Computed values

Compound	Symmetry	Functional	Result
NbRu7	Cmm2	DFT-HSE06	unit cell volume (16 atoms) 219.4 Å³
CoRhBi3	Cmmm, #65	r²SCAN+rVV10	unit cell volume (20 atoms) 475.2 Å³; volume per atom 23.76 Å³
Cs2KYCl6	Fm-3m, #225	PET-OMat-S (machine-learned potential)	unit cell volume 1455 Å³; number of atoms in the cell 40; volume per atom 36.36 Å³
Ti3SiC	Cmcm, #63	DFT-r2SCAN	unit cell volume 270.2 Å³; number of formula units Z 4
Nb3N2	P-31m, #162	DFT-r2SCAN	unit cell volume 247.8 Å³; number of atoms in the cell 20
molybdenum tetraphosphide (MoP4)	C2/c, #15	DFT-PBEsol	unit cell volume (20 atoms) 318.5 Å³
Rb6SrS4	P63mc	DFT-r2SCAN	unit cell volume (Z = 2) 814.0 Å³; volume per atom 37.00 Å³
MgSi	P21/m, #11	DFT-r2SCAN	unit cell volume (Z = 6) 226.9 Å³
protactinium pentafluoride (PaF5)	Cmc21, #36	DFT-r2SCAN	unit cell volume (24 atoms) 411.6 Å³
Li2TaNbO6	Amm2, #38	MACE-MPA-0 (machine-learned potential)	unit cell volume 293.8 Å³; number of formula units Z 2
magnesium germanium nitride (MgGeN2)	R-3m, #166	DFT-HSE06	unit cell volume (hexagonal axes, 12 atoms) 111.9 Å³
2H-silver gallium oxide	-	DFT-PBE	unit cell volume (Z = 2) 99.83 Å³; volume per atom 12.48 Å³
Ba2CN2H2	P-3m1, #164	PET-OMat-S (machine-learned potential)	unit cell volume (Z = 1) 146.9 Å³; volume per atom 20.99 Å³
MgNbIrZn	F-43m, #216	SevenNet-0 (machine-learned potential)	unit cell volume (16 atoms) 259.2 Å³
Ca26Mg(O2)27	I4/mmm, #139	DFT-r2SCAN	unit cell volume 1933 Å³; number of formula units Z 2
D019 Ti3In	P63/mmc, #194	PET-OMAD-S (machine-learned potential)	unit cell volume 139.7 Å³; number of formula units Z 2
VMoC	P3m1, #156	DFT-r2SCAN	unit cell volume (3 atoms) 34.94 Å³
Zr3TaC4	Cmmm, #65	optB88-vdW	unit cell volume 201.2 Å³; number of atoms in the cell 16
aluminum arsenate (AlAsO4)	F-43m, #216	r²SCAN-L	unit cell volume 481.0 Å³; number of formula units Z 4
U3TiSb5	P63/mcm	r²SCAN+rVV10	unit cell volume (18 atoms) 453.4 Å³
AlSiSe	R-3m, #166	r²SCAN+rVV10	unit cell volume (hexagonal axes, Z = 6) 421.2 Å³
In2SnTe	I-42d, #122	SevenNet-l3i5 (machine-learned potential)	unit cell volume (Z = 4) 618.3 Å³
InGaO3	R32, #155	DFT-PBEsol	unit cell volume (hexagonal axes, 30 atoms) 335.4 Å³
In3GaP3Sb	Pm	PET-OMAD-S (machine-learned potential)	unit cell volume 208.9 Å³; number of atoms in the cell 8; volume per atom 26.12 Å³